RbDy₂AlO₅ (R32) / r²SCAN / volume 15.1 Å³/atom